Calculated properties

According to r2SCAN+rVV10, In₄MgGeSe₈ [R3m] has a zz component of the Mg electric-field-gradient tensor in its principal axis system of 0.01 ×10²¹ V/m², a zz component of the Ge electric-field-gradient tensor in its principal axis system of -1.12 ×10²¹ V/m², a Ge-site field-gradient asymmetry parameter of 0.00, an absolute value of the nuclear quadrupole coupling constant of germanium of 5.29 MHz and a highest nuclear quadrupole resonance frequency of germanium of 0.882 MHz.
At the DFT (r2SCAN) level, calcium cerium hydride (CaCeH₅) [I4₁md] shows a zz component of the Ca electric-field-gradient tensor in its principal axis system of 0.34 ×10²¹ V/m², a Ca-site field-gradient asymmetry parameter of 0.87, an absolute value of the nuclear quadrupole coupling constant of calcium of 0.333 MHz and a highest nuclear quadrupole resonance frequency of calcium of 0.065 MHz.
According to DFT (r2SCAN), Ba₂GeIr₃O₁₂ [R-3m] has a zz component of the Ba electric-field-gradient tensor in its principal axis system of -0.82 ×10²¹ V/m², a Ba-site field-gradient asymmetry parameter of 0.00, an absolute value of the nuclear quadrupole coupling constant of barium of 4.67 MHz and a highest nuclear quadrupole resonance frequency of barium of 2.33 MHz.
According to r2SCAN+rVV10, Ca2IrSi [R3m] has a zz component of the Si electric-field-gradient tensor in its principal axis system of 5.51 ×10²¹ V/m² and a Si-site field-gradient asymmetry parameter of 0.00.
At the DFT (r2SCAN) level, K3Y(BO3)2 [P-3m1] shows a zz component of the O electric-field-gradient tensor in its principal axis system of -6.44 ×10²¹ V/m², an O-site field-gradient asymmetry parameter of 0.61, an absolute value of the nuclear quadrupole coupling constant of oxygen of 3.99 MHz and a highest nuclear quadrupole resonance frequency of oxygen of 1.13 MHz.
According to r2SCAN+rVV10, lanthanum iridium selenide (La₄Ir₂Se) [R-3m] has a zz component of the Se electric-field-gradient tensor in its principal axis system of 0.89 ×10²¹ V/m² and a Se-site field-gradient asymmetry parameter of 0.00.
At the DFT (r2SCAN) level, Y2Mg6Zr [P6/mmm] shows a zz component of the Y electric-field-gradient tensor in its principal axis system of 1.48 ×10²¹ V/m², an Y-site field-gradient asymmetry parameter of 0.00, a zz component of the Mg electric-field-gradient tensor in its principal axis system of 1.12 ×10²¹ V/m², a Mg-site field-gradient asymmetry parameter of 0.41, an absolute value of the nuclear quadrupole coupling constant of magnesium of 5.38 MHz and a highest nuclear quadrupole resonance frequency of magnesium of 1.57 MHz.
At the DFT (r2SCAN) level, intermetallic Pt₃CuZn₄ [I4/mmm] shows a zz component of the Cu electric-field-gradient tensor in its principal axis system of 3.61 ×10²¹ V/m², a Cu-site field-gradient asymmetry parameter of 0.00, an absolute value of the nuclear quadrupole coupling constant of copper of 19.2 MHz, a highest nuclear quadrupole resonance frequency of copper of 9.61 MHz, a zz component of the Zn electric-field-gradient tensor in its principal axis system of 2.64 ×10²¹ V/m² and a Zn-site field-gradient asymmetry parameter of 0.69.
According to DFT (r2SCAN), copper zinc germanide (Cu₈ZnGe₂) [Immm] has a zz component of the Zn electric-field-gradient tensor in its principal axis system of -1.83 ×10²¹ V/m², a Zn-site field-gradient asymmetry parameter of 0.05, an absolute value of the nuclear quadrupole coupling constant of zinc of 5.41 MHz, a highest nuclear quadrupole resonance frequency of zinc of 1.62 MHz, a zz component of the Ge electric-field-gradient tensor in its principal axis system of 3.81 ×10²¹ V/m² and a Ge-site field-gradient asymmetry parameter of 0.70.
At the r2SCAN+rVV10 level, Cs₄GeBr₆ [R-3c] shows a zz component of the Ge electric-field-gradient tensor in its principal axis system of -0.24 ×10²¹ V/m², a Ge-site field-gradient asymmetry parameter of 0.00, an absolute value of the nuclear quadrupole coupling constant of germanium of 1.14 MHz, a highest nuclear quadrupole resonance frequency of germanium of 0.190 MHz, a zz component of the Br electric-field-gradient tensor in its principal axis system of 14.9 ×10²¹ V/m² and a Br-site field-gradient asymmetry parameter of 0.14.
At the DFT (r2SCAN) level, silver gallium chromium sulfide (AgGaCr₄S₈) [F-43m] shows a zz component of the Cr electric-field-gradient tensor in its principal axis system of -0.62 ×10²¹ V/m², a Cr-site field-gradient asymmetry parameter of 0.27, an absolute value of the nuclear quadrupole coupling constant of chromium of 2.24 MHz and a highest nuclear quadrupole resonance frequency of chromium of 1.13 MHz.
According to DFT (r2SCAN), FeSi (iron monosilicide) [C2/m] has a zz component of the Fe electric-field-gradient tensor in its principal axis system of 2.50 ×10²¹ V/m², a Fe-site field-gradient asymmetry parameter of 0.95, a zz component of the Si electric-field-gradient tensor in its principal axis system of -2.45 ×10²¹ V/m² and a Si-site field-gradient asymmetry parameter of 0.04.
At the DFT (r2SCAN) level, intermetallic Sc₆RhGa₅ [Cmmm] shows a zz component of the Rh electric-field-gradient tensor in its principal axis system of -2.76 ×10²¹ V/m² and a Rh-site field-gradient asymmetry parameter of 0.45.
At the DFT (r2SCAN) level, intermetallic PrCr₄Al₈ [I4/mmm] shows a zz component of the Cr electric-field-gradient tensor in its principal axis system of -3.02 ×10²¹ V/m², a Cr-site field-gradient asymmetry parameter of 0.48, an absolute value of the nuclear quadrupole coupling constant of chromium of 11.0 MHz and a highest nuclear quadrupole resonance frequency of chromium of 5.69 MHz.
According to DFT (r2SCAN), CsReP₂O₈ [P-3] has a zz component of the Cs electric-field-gradient tensor in its principal axis system of 7.10 ×10²¹ V/m², a Cs-site field-gradient asymmetry parameter of 0.00, an absolute value of the nuclear quadrupole coupling constant of cesium of 0.589 MHz, a highest nuclear quadrupole resonance frequency of cesium of 0.126 MHz, a zz component of the Re electric-field-gradient tensor in its principal axis system of 28.7 ×10²¹ V/m² and a Re-site field-gradient asymmetry parameter of 0.09.
According to DFT (r2SCAN), intermetallic SrNiAl₄ [Pmma] has a zz component of the Sr electric-field-gradient tensor in its principal axis system of 3.30 ×10²¹ V/m², a Sr-site field-gradient asymmetry parameter of 0.99, an absolute value of the nuclear quadrupole coupling constant of strontium of 24.3 MHz, a highest nuclear quadrupole resonance frequency of strontium of 3.71 MHz, a zz component of the Ni electric-field-gradient tensor in its principal axis system of -1.54 ×10²¹ V/m² and a Ni-site field-gradient asymmetry parameter of 0.89.